Calculated properties

With r2SCAN+rVV10, we obtain for Immm Na2PtO2(011) on P-43m Cu3VS4(110), fit 2 a work of separation of 1.02 J/m², a shortest distance across of 1.94 Å and an interface dipole of -1.75 eV.

Calculations on the rhombohedral AlF3(11-20)/monoclinic HfO2(10-1) interface with r2SCAN+rVV10 yield a work of separation of 1.74 J/m², a shortest distance across of 1.78 Å and an interface dipole of 2.03 eV.

Calculations on the pyrite-type PtAs2(100)/tetragonal Cu2CdGeSe4(001) interface with r2SCAN+rVV10 yield a work of separation of 0.799 J/m², a shortest distance across of 2.55 Å and an interface dipole of 0.537 eV.

Calculations on R-3 La4Ti3O12(01-12) on C2/m Ga2O3(100) with r2SCAN+rVV10 yield a work of separation of 0.988 J/m², a shortest distance across of 2.02 Å and an interface dipole of -2.13 eV.

Calculations on the fcc Au(111)/monoclinic HfZrO4(102) [ferroelectric hafnia (210)] interface with r2SCAN+rVV10 (remark: this method failed a lab check: work of separation) yield a work of separation of 0.916 J/m².

With r2SCAN+rVV10, we obtain for the Mn5Si3-type Y5Si3(10-10)/cubic YP(100) interface a work of separation of 1.78 J/m², a shortest distance across of 2.69 Å and a contact potential of -0.822 eV.

With r2SCAN+rVV10, we obtain for Pt(111) on BP(110) (zinc blende structure) (remark: this method failed its lab check) a work of separation of 3.30 J/m² and a work of adhesion (at most twice the metal's surface energy) of 3.30 J/m².

With r2SCAN+rVV10, we obtain for I-42d AgAlTe2(101) on R-3m CuInO2(01-12) a work of separation of 0.851 J/m², a shortest distance across of 1.80 Å and an interface dipole of 0.510 eV.